First-principles data

La6MgGe2S14 (P3)
functional: DFT (r2SCAN)
CBM effective mass: 1.10 m0